When Hf2InN in P6_3/mmc is calculated with r2SCAN, the total spin moment per formula unit is 0.00 μB.
We ran r2SCAN on AsMnNi5 in P4/mmm and found that its total spin moment per formula unit is 4.94 μB.
We ran r2SCAN on BFe2Pt in Cmcm and found that its total spin moment per formula unit is 0.55 μB.
We ran PBEsol on CHf4N3 in P3m1 and found that its total spin moment per formula unit is 0.00 μB.
When Ca2N2Sc in P-3m1 is calculated with PBEsol, the total spin moment per formula unit is 0.00 μB.
When TaVO4 in Cmmm is calculated with PBE (remark: other calculations of this phase find no net moment), the total spin moment per formula unit is 1.99 μB.
When BCo2Fe2 in Pmma is calculated with r2SCAN, the total spin moment per formula unit is 8.59 μB.
We ran r2SCAN+rVV10 on Ba2BiF in Cmcm and found that its total spin moment per formula unit is 0.00 μB.
We ran r2SCAN on BeSiTi in P6_3/mmc and found that its total spin moment per formula unit is 0.00 μB.
We ran r2SCAN on Na3NpS6U2 in C2/m and found that its total spin moment per formula unit is 0.00 μB.
We ran r2SCAN+rVV10 on Ca2NI in P63/mmc and found that its total spin moment per formula unit is 0.00 μB.
When LaS3Sb in P2_1/c is calculated with r2SCANh, the total spin moment per formula unit is 0.00 μB.
When hexagonal GeMn3 in P6_3/mmc is calculated with r2SCAN, the total spin moment per formula unit is 10.4 μB.
We ran r2SCAN on Cs6SnO in C2/m and found that its total spin moment per formula unit is 0.00 μB.
When C9H13Cl2CuN3 in P-1 is calculated with r2SCAN+rVV10, the total spin moment per formula unit is 0.00 μB.
We ran r2SCAN on chalcopyrite AgAlS2 and found that its total spin moment per formula unit is 0.00 μB.
When CdLuNi2 in Fm-3m is calculated with r2SCAN, the total spin moment per formula unit is 0.00 μB.
We ran r2SCAN+U on Ba8ZnNi7F32 in P1 (remark: the magnetic order is undecided) and found that its total spin moment per formula unit is 2.00 μB.
We ran PBE on Ca2Eu2OSb2 in I4/mmm and found that its total spin moment per formula unit is 14.0 μB.
When C2Eu in I4/mmm is calculated with PBEsol (remark: other calculations of this phase find no net moment), the total spin moment per formula unit is 6.72 μB.
We ran r2SCAN+U+rVV10 on Br2CrI2V in C2/c and found that its total spin moment per formula unit is 0.00 μB.
We ran r2SCAN on SrMgCl4 in I41/a and found that its total spin moment per formula unit is 0.00 μB.
When Mn2Rh3Sb in P-3m1 is calculated with r2SCAN+rVV10, the total spin moment per formula unit is 10.00 μB.
When O4SbV in I4_1md is calculated with PBE+U (remark: the magnetic order is undecided), the total spin moment per formula unit is 2.00 μB.
When CsNaTl2Be2F8 in P-3m1 is calculated with HSE06, the total spin moment per formula unit is 0.00 μB.
When FeNSr in P4/nmm is calculated with r2SCAN+SOC (remark: another spin order may be lower), the total spin moment per formula unit is 3.06 μB.
We ran HSE06 on Te3Tl2 in C2/c and found that its total spin moment per formula unit is 0.00 μB.
When Mn3O6W in R-3 is calculated with r2SCAN (remark: not the ground state), the total spin moment per formula unit is 15.0 μB.
We ran r2SCAN on Zn2(HPO3)2·5H2O in P-1 and found that its total spin moment per formula unit is 0.00 μB.
When Ba2FeO6Pa in Fm-3m is calculated with r2SCAN+U, the total spin moment per formula unit is 0.00 μB.
When Bi2ILuO4 in P4/mmm is calculated with r2SCAN, the total spin moment per formula unit is 0.00 μB.
We ran r2SCAN+rVV10 on Cs10LiBiCu4Nb4Te20 in C2 and found that its total spin moment per formula unit is 0.00 μB.